DFT results

Compound  Symmetry  Functional  Volume of the unit cell [Å³]  Number of atoms in the cell
Al$_{3}$As$_{2}$Sb  P3m1, #156  DFT-PBEsol  149.8  6